DFT results

We ran r2SCAN+U on K$_{2}$NaMnO$_{4}$(101) [Fddd] (K termination above Na) and found that its isotropic surface stress f (tensile positive) is 0.0 N/m.
We ran DFT (r2SCAN) on the (111) surface of Sc6Al2N [Fm-3m] (ending in Sc3Al over N) and found that its isotropic surface stress f (tensile positive) is 0.9 N/m.
We ran DFT (r2SCAN) on MgRh$_{6}$Al$_{5}$(100) [Immm] (MgRh$_{6}$Al$_{5}$ termination above MgRh$_{6}$Al$_{5}$) and found that its isotropic surface stress f (tensile positive) is 2.7 N/m.
When the (110) surface of BeGeSb2 [I-42d] (ending in Sb over BeGe) is calculated with r2SCAN+rVV10, the isotropic surface stress f (tensile positive) is 0.5 N/m.
When trigonal Li$_{2}$ZrF$_{6}$(0001) (a half-occupied layer of Li termination above 3 F) is calculated with DFT (r2SCAN), the isotropic surface stress f (tensile positive) is -1.3 N/m.
We ran DFT (r2SCAN) on Ti$_{2}$Ga$_{3}$(121) [P4/m] (Ti$_{2}$Ga$_{3}$ termination above Ti$_{2}$Ga$_{3}$) and found that its isotropic surface stress f (tensile positive) is 2.0 N/m.
When Sc$_{2}$NiSi$_{2}$(010) [C2/m] (Sc$_{2}$NiSi$_{2}$ termination above Sc$_{2}$NiSi$_{2}$) is calculated with DFT (r2SCAN), the isotropic surface stress f (tensile positive) is 1.3 N/m.
When Ba$_{2}$PdGa$_{10}$(101) [I4/mmm] (Ga termination above Ga, Ga, Ga and Ba) is calculated with DFT (r2SCAN), the isotropic surface stress f (tensile positive) is 1.5 N/m.